First-principles data

compound & functional & areal energy density of the interface [J/m2] \\
\hline
LaSi2 on InP(001) & r²SCAN & -0.54 \\
TiRu/AlN(0001) Schottky contact & r²SCAN & 3.16 \\
Ga/SiGe(100) Schottky contact & r²SCAN & 0.69 \\
Mg$_2$La/AlN(10$\bar{1}$0) Schottky contact & r²SCAN & 1.44 \\
IrGa/α-Ga$_2$O$_3$(0001) Schottky contact & r²SCAN & 1.04 \\
ScPt/Cd$_2$SeTe(001) Schottky contact & r²SCAN & 0.13 \\
TiB$_2$/ZnS(001) Schottky contact & r²SCAN & 1.05 \\
YAu/AlP(001) Schottky contact & r²SCAN & -0.08 \\